First-principles data

Task: estimate the r2SCAN+rVV10 result for rhombohedral LuI3 (space group R-3, no. 148).
Answer: Lu 5d orbital occupancy per atom 1.9, Lu 4f orbital occupancy per atom 14, Lu 4f-band center vs. VBM (occupied states) -4.35 eV, I 5p orbital occupancy per atom 5.3 and I 5p-band center vs. VBM (occupied states) -1.53 eV

Q: What does r²SCAN give for the point defect V_S× in monoclinic Pd3Bi2S2 (space group C2/m, no. 12) (S-rich regime)?
A: The unrelaxed defect formation energy is 2.03 eV and the change in net magnetic moment is 0.0 Bohr magnetons.

Task: estimate the DFT-LDA result for tetragonal ZrTiAu (space group I4mm, no. 107).
Answer: cell volume per atom 18.1 Å^3/atom

Task: estimate the r2SCAN+rVV10 result for I-42d CuAlSe2(101) on top of I-42d MgGeP2(101), fit 2.
Answer: minimum distance across the interface 2.33 Å